First-principles data

With r²SCAN, we obtain for rhombohedral Ti2CBi [R-3m] a Re(ε) at 633 nm of -4.8 and an imaginary part of the dielectric function at 633 nm of 21.
Calculations on hexagonal strontium iridium boride SrIr3B2 [P6/mmm] with r²SCAN yield a K0 of 235 GPa.
With HSEsol, we obtain for BaFeF4 [Cmc21] a calculated energy band gap of 3.80 eV.
Calculations on orthorhombic lanthanum yttrium tantalum oxide LaY2TaO7 [Cmcm] (calculated at 600 K) with r²SCAN yield a median free path of the heat carriers of 11 nm, a median vg (heat carriers) of 3.1 km s⁻¹ and a κ-weighted median phonon relaxation time of 2.7 ps.